Computed values

Within r²SCAN+rVV10, (As2H4)(H2S)6(As4S4)4 (P-1) is found to have a net magnetic moment of 0.00 μB per atom.
Within r²SCAN with HSE06 band edges, a Nd atom occupying a Sr lattice site (NdSr) in Sr2Sb2O2Se3 (C2/m) (growth conditions most conducive to defect formation) (remark: By its imaginary polar vibration the perfect crystal would distort at 0 K, and these numbers are for the undistorted form) is found to have a formation energy with Fermi level in mid gap of 0.75 eV.
intermetallic Zr6FeGaSn (P-6) was studied in LAK, where its density of states within about 0.2 eV of the Fermi level equals 1.020 states/eV per atom.
ordered Mg0.2Cd0.8Te (I-4) was studied in HSE06, where its calculated band gap equals 1.92 eV.